r2SCAN+rVV10 predicts that ZnIn2Se4(100) (I-4) grown on ZnSe(100) (F-43m), fit 2 has a W_sep of 1.59 J/m2, a minimum distance across the interface d_min of 2.38 angstrom and an interface dipole potential of -0.598 eV. r2SCAN meta-GGA predicts that the orthorhombic Mo3Sc2O12 (010) surface (terminated by 4 O over Mo and 2 Mo) has a calculated forbidden gap width at the crystal surface of 2.25 eV. HSE03 predicts that V3Se (Pm-3n) (on the lattice of Nb3Se) has a lowest zone-centre optic mode frequency (negative when imaginary) of -217.1 1/cm. r2SCAN meta-GGA predicts that Rh7Y3Si4 (C2/m) has a real permittivity ε′ at 633 nm of -0.20 and an imaginary dielectric function ε_2(633 nm) of 23. r2SCAN meta-GGA predicts that BaMgSe2O6 (R-3) has a lowest zone-centre optic mode frequency (negative when imaginary) of 53.36 1/cm. r2SCAN+rVV10 with HSE06 band edges gives Cd_i in ordered Mg0.5Cd0.5Te (Pmc21) (in the growth that favours it most) (remark: further charges may be stable) an E_form at the VBM (q = +2) of -0.79 eV, an E_form at the VBM (q = +1) of 0.17 eV and an E_form at the VBM (q = 0) of 1.56 eV. r2SCAN meta-GGA gives AuPd3Sb6Te2 (R-3) an E_form of -0.25 eV atom⁻¹. HISS+SOC gives C7H5P (Pc) a calculated smallest direct gap of 4.224 eV. r2SCAN meta-GGA predicts that Ni2ScTh2 (P4/mbm) has a calculated band gap including spin-orbit coupling of 0.00 eV. sX-LDA predicts that the (0001) surface of CdSb2 (P-3m1) (21.9 Å film) has a calculated VBM–CBM gap of 0.00 eV. r2SCAN meta-GGA gives BaSn(AsO4)2 (C2/m) an electric field gradient V_zz at Ba of -14.8 ×10²¹ V/m², a quadrupole asymmetry parameter for barium of 0.02, a Ba quadrupolar coupling constant C_Q (absolute value) of 84.6 MHz, a highest Ba NQR frequency of 42.3 MHz, an electric field gradient V_zz at Sn of -4.69 ×10²¹ V/m² and a quadrupole asymmetry parameter for tin of 0.11. r2SCAN+rVV10 gives Cs3BaPb2Br9 (P-3m1) an electric field gradient V_zz at Ba of -6.74 ×10²¹ V/m², a quadrupole asymmetry parameter for barium of 0.00, a Ba quadrupolar coupling constant C_Q (absolute value) of 38.5 MHz, a highest Ba NQR frequency of 19.2 MHz, an electric field gradient V_zz at Pb of 0.25 ×10²¹ V/m² and a quadrupole asymmetry parameter for lead of 0.00. r2SCAN meta-GGA predicts that SrPt3O6 (Cmmm) has an E_form of -1.17 eV atom⁻¹. r2SCAN meta-GGA gives Tc2RbCsO8 (R-3m) an E above hull of 19 meV/atom, a cohesive energy of 4.89 eV atom⁻¹ and a crystallographic density D_x of 3.79 g/cm³. r2SCAN meta-GGA predicts that Y3Mn2Sn7 (Cmmm) has a mean Y Bader volume of 18.3 Å^3, a mean Mn Bader volume of 16.3 Å^3 and a mean Sn Bader volume of 30.0 Å^3. r2SCAN+rVV10 predicts that a two-dimensional crystal of Th2S2SeH2 (R-3m) (3 layers) has a surface electron affinity of 4.45 eV.